First-principles data

Task: estimate the DFT-HSE06 result for ordered In$_{2}$Se$_{0.5}$S$_{2.5}$ in Pmmn, #59.
Answer: hole Fermi surface complexity factor (HSE06) 2.6, smallest eigenvalue of the HSE06 hole effective mass tensor 0.37 m_0, largest principal hole effective mass (HSE06) 3.99 m_0, minimum same-k energy spacing between the topmost valence band and the next near the valence band maximum in HSE06 0.09 eV, assured hole complexity factor calculated with the HSE06 hybrid functional 2.6 and assured hole DOS mass m$_{dh}$ calculated with the HSE06 hybrid functional 1.69 m_0

Task: estimate the DFT-HSE06 result for ZnGeAsP in Cc, #9 (carriers: both).
Answer: hole Fermi surface complexity factor (HSE06) 0.9, assured hole complexity factor calculated with the HSE06 hybrid functional 0.9, minimum same-k energy spacing between the topmost valence band and the next near the valence band maximum in HSE06 0.03 eV and heavier-carrier mean m* from HSE06 0.38 m_0

Q: What does DFT-HSE06 give for ordered Cd$_{0.5}$Zn$_{0.5}$BeTe$_{2}$ in Pmn2$_{1}$, #31?
A: The hole Fermi surface complexity factor (HSE06) is 1.0, the smallest eigenvalue of the HSE06 hole effective mass tensor is 0.22 m_0, the largest principal hole effective mass (HSE06) is 0.83 m_0, the minimum same-k energy spacing between the topmost valence band and the next near the valence band maximum in HSE06 is 0.13 eV, the assured hole complexity factor calculated with the HSE06 hybrid functional is 1.0 and the assured hole DOS mass m$_{dh}$ calculated with the HSE06 hybrid functional is 0.41 m_0.